formula; space group; theory; result
TiZrBa₂O₆; P4/mmm, no. 123; DFT (PBEsol); "volume of the unit cell (10 atoms) 136.6 Å³; volume per atom 13.66 Å³"
FeCdS₂; I4̄2d, no. 122; r²SCAN+rVV10; volume of the unit cell (Z = 4) 350.6 Å³
MnCr₂Zr; F4̄3m, no. 216; r2SCAN meta-GGA; "volume of the unit cell 214.5 Å³; number of atoms in the cell 16; volume per atom 13.40 Å³"
TaSiC₂; Pm, no. 6; PET-MAD-S 1.6 (machine-learned potential); volume of the unit cell (20 atoms) 243.8 Å³
BeLiCsCl₄; I4̄, no. 82; r²SCAN+rVV10; volume of the unit cell (Z = 2) 398.9 Å³
Pd₈NbTi; Pmm2, no. 25; r2SCAN meta-GGA; "volume of the unit cell 300.8 Å³; number of atoms in the cell 20"
TaScBa₂O₆; P4/mmm, no. 123; SevenNet-0 (machine-learned potential); volume of the unit cell (10 atoms) 144.4 Å³
Ag3BiSe4; P2/c; r²SCAN+rVV10; volume of the unit cell (Z = 2) 382.6 Å³
SnPbCa₂O₆; P2₁/c, no. 14; r²SCANh; volume of the unit cell (Z = 2) 257.5 Å³
SnAu₆Ag₂; C2/m, no. 12; r2SCAN meta-GGA; "volume of the unit cell 329.4 Å³; number of atoms in the cell 18"
trigonal Te; P3₁21, no. 152; DFT (PBE); "volume of the unit cell 105.0 Å³; number of atoms in the cell 3; volume per atom 35.00 Å³"
OsTl₂Br₄Cl₂; C2/m, no. 12; r²SCAN+rVV10; volume of the unit cell (18 atoms) 502.6 Å³
RhMn₂Se₄; C2/m, no. 12; r2SCAN meta-GGA; volume of the unit cell (Z = 2) 272.0 Å³
V₃NbNi₄; I4/mmm, no. 139; optPBE-vdW; "volume of the unit cell 201.9 Å³; number of atoms in the cell 16; volume per atom 12.62 Å³"
double perovskite CoFeLa₂O₆; R3̄, no. 148; PET-OMat-S (machine-learned potential); volume of the unit cell (hexagonal axes, Z = 3) 353.5 Å³
NiPdSi₂; P2₁/m, no. 11; DFT (PBE); "volume of the unit cell 109.5 Å³; number of atoms in the cell 8"
Zn₃MgSe₂Te₂; Cm, no. 8; PBEsol+D3(BJ); "volume of the unit cell 404.4 Å³; number of formula units Z 2"
Zn2TeSe; P3m1; PET-MAD-S 1.6 (machine-learned potential); "volume of the unit cell 102.6 Å³; number of atoms in the cell 4; volume per atom 25.64 Å³"
Au₂Cs₃I; Immm, no. 71; MS1; "volume of the unit cell 660.7 Å³; number of atoms in the cell 12; volume per atom 55.05 Å³"
HfSc₂Lu₂N₄; Cm, no. 8; r2SCAN meta-GGA; volume of the unit cell (Z = 2) 246.7 Å³
Nb3Fe8In; P3m1; r2SCAN meta-GGA; "volume of the unit cell 166.0 Å³; number of atoms in the cell 12"
VTlCs₂I₆; C2/m, no. 12; r²SCAN+U+rVV10; "volume of the unit cell 871.8 Å³; number of formula units Z 2"
Na₉PTe₃; Pm3̄m, no. 221; r2SCAN meta-GGA; "volume of the unit cell 372.8 Å³; number of atoms in the cell 13"
CaMg5As4; P-3m1; DFT (PBEsol); "volume of the unit cell 219.4 Å³; number of atoms in the cell 10; volume per atom 21.94 Å³"